CrO24P6Ti2V3 in P1
functional: r2SCAN+U
onset of opposite-spin states below the top of the valence band: 0.06 eV
opposite-spin conduction band edge above the CBM: 0.08 eV

CaCo2GeP in I4mm
functional: r2SCAN meta-GGA
B_0: 100 GPa

AsGa3InSb3 in P3m1
functional: HSE06 hybrid DFT
remark: without LO-TO splitting
highest phonon wavenumber at q = 0 (without LO–TO splitting): 249 cm-1

KNaO6Ta2 in Amm2, Sn at the Ta position (Sn_Ta), 1/6 substitution
functional: r2SCAN+D3(BJ)-ATM
remark: doubtful
net magnetic moment of the simulation cell (spin only): 0.405 μ_B
maximum spin magnetic moment on a single atom: 0.038 μ_B

In3LaSe6 in P2_1/m
functional: r2SCAN+rVV10
elastic stiffness C46: 0.1 GPa

BIn2LaRu2 in P4/mmm
functional: PET-OMat-S (machine-learned potential)
Hill-averaged shear modulus G_H: 78.31 GPa
aggregate Young's modulus Y (VRH): 193.3 GPa
single-crystal elastic constant C11: 267.2 GPa
single-crystal elastic constant C12: 61.21 GPa
single-crystal elastic constant C13: 62.49 GPa
single-crystal elastic constant C33: 194.1 GPa

Pd(001)/Sc2O3(110) stack
functional: r2SCAN+rVV10
vertical distance across the interface: 2.00 Å

AuIn2 in Fm-3m
functional: DFT (PBEsol)
λ_ep: 0.394
mean free path l_e of conduction electrons at 300 K: 15.40 nm

Ba5Bi3O in I4/mcm
functional: r2SCAN+rVV10
theoretical band-gap energy: 0.4 eV

Fe3Ir in P4/mmm
functional: r2SCAN meta-GGA
net spin moment: 2.4 μ_B/atom

CaCuScTeSe2 in Cmcm
functional: r2SCAN meta-GGA
nearest-neighbour Cu–Se distance: 2.41 Å
nearest-neighbour Cu–Te distance: 2.58 Å
nearest-neighbour Sc–Se distance: 2.74 Å
nearest-neighbour Ca–Se distance: 3.01 Å

LuO3Rh perovskite
functional: r2SCAN meta-GGA
m*_DOS,e: 4.97 m0
hole density-of-states effective mass: 6.32 m0
smallest vertical gap to the next band up among states near the conduction band edge: 0.00 eV
smallest principal value of the conduction-band effective mass tensor: 2.12 m0
maximum directional electron effective mass: 22.88 m0
absolute CBM offset between spin channels: 0.00 eV

MnTe2Zr6 in P-62m
functional: r2SCAN meta-GGA
nearest-neighbour Zr–Mn distance: 2.64 Å
nearest-neighbour Zr–Te distance: 3.00 Å

C8H9NOSe in P-1, P = 1.5 GPa
functional: GAM
remark: doubtful
CBM effective mass: 3.59 m0

TlIO2F2 in Pca21
functional: r2SCAN meta-GGA
energy above hull (E_hull): 0.0 meV per atom
cohesive energy E_c: 2.95 eV per atom
density ρ: 5.91 g/cc
formation enthalpy with spin-orbit coupling: -1.109 eV per atom

Au2Cu3Sc4 in C2/m
functional: r2SCAN meta-GGA
absorption cross section per particle volume (C_abs/V) for a small sphere immersed in water, 400 to 700 nm: 22 μm²/μm³
absorption cross section per particle volume (C_abs/V) for a small sphere immersed in water, 700 to 1350 nm: 6.8 μm²/μm³